Simulation summary

crystal; symmetry; case; theory; remark; result
beta-gallia; -; O–H defect pair (Oᵢ–Hᵢ); PBE0; -; "(2+/+) thermodynamic transition level above the valence band edge 1.28 eV; (+/-) thermodynamic transition level above the valence band edge 2.95 eV"
cesium bismuth fluoride Cs₃BiF₆; P2₁/c; -; r2SCAN meta-GGA; -; energy offset between the first and second valence bands 0.00 eV
La₆PdAg intermetallic; I4/mmm; -; r2SCAN meta-GGA; -; "hyperbolic bandwidth 0.00 eV; mean interband ε″ (800–2500 nm) 42"
C₁₄H₁₃BrF₄N₂O; P1̄; -; HSE06 hybrid DFT; -; "theoretical smallest direct gap 4.09 eV; theoretical band gap including spin-orbit coupling 4.07 eV"
Sr3Mg2Au4Ga2; P-3m1; neutral Sr vacancy (next to 6 Au and 6 Ga), 44-atom cell, from the pure elements; optB88-vdW; doubtful: it includes the strain energy of another functional's geometry; ΔEf 3.0 eV
Mg₂Si₂AsP₃; C2; -; r2SCAN meta-GGA; signs depend on the cell's orientation; "piezoelectric modulus d34 -3.4 pC/N; piezoelectric modulus d36 -0.3 pC/N"
tetraarsenic trisulfide; P2₁/m; carriers: holes; a thermal average over PBEsol's bands (fitted to HSE06's, with spin-orbit coupling); -; HSE06 hole conductivity mass m*_cond 1.637 m_0
Mo₂LaSi₂C; P4/mmm; -; HSE06 hybrid DFT; -; D(E) averaged from about 0.2 eV below to about 0.2 eV above EF 0.332 states/eV per atom
51R-silicon carbide; -; at T = 300 K; r2SCAN meta-GGA; -; "frequency at 50% cumulative lattice thermal conductivity for 100 nm grains 298 cm^-1; frequency at 90% cumulative lattice thermal conductivity for 100 nm grains 461 cm^-1"
platinum titanium sulfide PtTiS₄; C2/m; -; r2SCAN+rVV10 shifted to the HSE06 gap; -; "theoretical optical absorption onset relative to Eg 0.16 eV; direct absorption edge (α = 10 μm⁻¹) 1.55 eV; absorption coefficient at 589 nm from direct transitions 28 per μm; ideal PCE at 0.5 μm absorber thickness (direct transitions only) 27.1 %"
CaIrZn intermetallic; C2/m; -; r2SCAN meta-GGA; -; electronic density of states at the Fermi level N(EF) 0.20 per eV per atom
Ce₂CaS₂F₄; I4/mmm; -; r2SCAN meta-GGA; -; volume per atom 17 Å³/atom
Y₂Zn₇Al intermetallic; P4̄m2; -; r2SCAN meta-GGA; -; "absorption cross section per particle volume (C_abs/V) for a small sphere immersed in water, 400 to 700 nm 20 μm²/μm³; absorption cross section per particle volume (C_abs/V) for a small sphere immersed in water, 700 to 1350 nm 5.4 μm²/μm³"
cesium rubidium calcium hydride CsRbCaH₄; I4mm; +4.5% [100]/[001] shear strain; DFT (PBEsol); -; static dielectric constant κ 10
BaHfIr intermetallic; P4/nmm; -; r2SCAN meta-GGA; -; "Drude plasma frequency 2.49 eV; rms electron group velocity at EF 3.19 ×10⁵ m/s; bulk resistivity × electron mean free path 26.5 ×10⁻¹⁶ Ω m²; minimum unscreened plasma frequency 1.37 eV; maximum plasma energy ħω_p 2.90 eV; resistivity–mean free path product along the best axis 19.5 ×10⁻¹⁶ Ω m²"
MgGaAlTe4; I-4; holes; r2SCAN + SOC; -; "Seebeck coefficient S at T = 900 K and doping concentration 1e+18 cm⁻³ 691 μV K⁻¹; Seebeck coefficient S at T = 900 K and doping concentration 1e+19 cm⁻³ 494 μV K⁻¹; Seebeck coefficient S at T = 900 K and doping concentration 1e+20 cm⁻³ 299 μV K⁻¹; Seebeck coefficient S at T = 900 K and doping concentration 1e+21 cm⁻³ 127 μV K⁻¹"
YMn3O5; P63/mmc; -; HSE06 hybrid DFT; -; theoretical VBM–CBM gap 1.7 eV
Ti6CoBi2; P-62m; -; r2SCAN meta-GGA; -; theoretical VBM–CBM gap 0.0 eV
NbRbCs₂OF₅; I4mm; substitutional In impurity at the Nb site (In_Nb), 1/4 substitution; r2SCAN meta-GGA; doubtful: a missing or small moment may come from starting with too little spin, or none; D(E) averaged from about 0.4 eV below to about 0.4 eV above EF 0.211 states/eV per atom
4H-Ag; P63/mmc; +2% uniaxial strain along [11-20]; DFT-LDA; -; "D(E) averaged from about 0.2 eV below to about 0.2 eV above EF 0.279 states/eV per atom; mean carrier speed at the Fermi energy 13.55 10⁵ m/s; E_strain 1.633 meV per atom; applied uniaxial stress (σ > 0 for tension) 1.467 GPa"
Bi₂Ba₂O₂S₃; C2/m; hole carriers; r2SCAN + SOC; -; "maximum power factor divided by relaxation time at 300 K 10 ×10¹⁰ W/(m K² s); maximum power factor divided by relaxation time at 600 K 28 ×10¹⁰ W/(m K² s); maximum power factor divided by relaxation time at 900 K 40 ×10¹⁰ W/(m K² s)"
tantalum vanadium germanide TaV₂Ge₆; C222; -; r2SCAN meta-GGA; -; "V quadrupolar coupling constant CQ (absolute value) 1.50 MHz; highest-frequency V NQR line 0.314 MHz"
Sr2PtIn2; C2/m; -; r2SCAN meta-GGA; -; "C44 25.5 GPa; C55 23.5 GPa; C66 16.9 GPa; C15 -2.9 GPa; C25 6.0 GPa; C35 -1.0 GPa"
CaIr₆In₆ intermetallic; Immm; -; r2SCAN meta-GGA; -; "imaginary dielectric function ε2 (interband only) at 0.5 eV 63; imaginary dielectric function ε2 (interband only) at 0.75 eV 49; imaginary dielectric function ε2 (interband only) at 1 eV 36; imaginary dielectric function ε2 (interband only) at 1.25 eV 23; imaginary dielectric function ε2 (interband only) at 1.5 eV 21; imaginary dielectric function ε2 (interband only) at 2 eV 18"